Task: estimate the r2SCAN with HSE06 band edges result for a-ZrO$_2$ covered by crystalline Ti, with 4.5 O/nm² at the interface (remark: a learned potential made the glass; doubtful).
Answer: E$_F$ − E$_v$ at the interface 4.237 eV